MgScPtCu in F-43m
functional: DFT-LDA
unit-cell volume: 249.6 Å³
number of formula units Z: 4

Tl2Pd3Sr in P6/mmm, hexagonal
functional: r2SCAN meta-GGA
unit-cell volume (Z = 1): 131.5 Å³
volume per atom: 21.91 Å³

InGaAl2O6 in Cm
functional: SevenNet-l3i5 (machine-learned potential)
cell volume (20 atoms): 223.2 Å³

Ni3S2 in R32
functional: HSE06 hybrid DFT
unit cell volume (hexagonal axes, 15 atoms): 196.2 Å³
volume per atom: 13.08 Å³

Cd2Hg3ZnTe6 in Cm
functional: MACE-MPA-0 (machine-learned potential)
volume of the unit cell: 854.3 Å³
number of atoms in the cell: 24

Sn3Mg in P63/mmc, hexagonal
functional: PBE+D3
unit cell volume (Z = 2): 208.3 Å³

WSnO5 in Amm2, orthorhombic
functional: DFT-LDA
volume of the unit cell (14 atoms): 194.7 Å³
volume per atom: 13.91 Å³

AuCuTe2 in P3m1, trigonal
functional: DFT (PBEsol)
unit cell volume: 105.6 Å³
number of atoms in the cell: 4

HgCdSTe in P3m1
functional: PET-OMat-S (machine-learned potential)
unit cell volume (4 atoms): 125.6 Å³

InNaTe2 in C2, monoclinic
functional: PET-MAD-S 1.6 (machine-learned potential)
unit cell volume: 265.3 Å³
number of formula units Z: 2
volume per atom: 33.16 Å³

Na3Y3IrO8 in R-3m
functional: r2SCAN meta-GGA
volume of the conventional unit cell (hexagonal axes, 45 atoms): 627.3 Å³

NbPt3 in Pmmn
functional: DFT (PBEsol)
unit cell volume (8 atoms): 122.8 Å³

sphene (TiCaSiO5) in C2/c, monoclinic
functional: vdW-DF2
cell volume: 390.1 Å³
number of formula units Z: 4

LiMoSiO4 in Cmcm
functional: r2SCAN+U
unit cell volume: 293.4 Å³
number of atoms in the cell: 28

tetragonal In2S3
functional: r2SCAN meta-GGA
cell volume V (Z = 16): 1925 Å³

ZnIrTi in P-3m1, trigonal
functional: r2SCAN meta-GGA
unit cell volume (6 atoms): 87.18 Å³